First-principles data

| Compound | Symmetry | Method | Unit cell volume [Å³] | Number of formula units Z |
|---|---|---|---|---|
| tetragonal GaPd8 | I4/mmm | HSE06 | 266.0 | 2 |